According to DFT (r2SCAN), fluorite-type Al2Cu has a unit cell volume (12 atoms) of 189.4 Å³ and a volume per atom of 15.78 Å³.
At the r2SCAN+rVV10 level, Cs3PaCl8 (I-42m, tetragonal) shows a unit cell volume of 829.4 Å³ and a number of formula units Z of 2.